Q: What does r2SCAN+rVV10, against HSE06's band edges give for an Al interstitial defect in rhombohedral As<sub>2</sub>Te<sub>2</sub>S (R-3m, rhombohedral) (remark: relaxed again to a volume 8% larger than its try's)?
A: The defect's deepest level, from the nearer band edge is 0.43 eV.

Q: What does r2SCAN+rVV10, against HSE06's band edges give for interstitial H in Ag2Ga2Te3S (C2)?
A: The defect's deepest level, from the nearer band edge is 0.54 eV, the defect's donor level, below the conduction-band bottom is 0.54 eV, the defect's acceptor level, above the valence-band top is 0.89 eV and the formation energy of interstitial H⁺ at the valence-band top is 0.93 eV.

Task: estimate the a hydrogen-like model (on r2SCAN's band mass) result for Si on P's site in BeGeAsP (Cc) (remark: a hydrogen-like estimate).
Answer: defect's deepest level, from the nearer band edge 0.04 eV and dopant acceptor level above the valence-band top 0.04 eV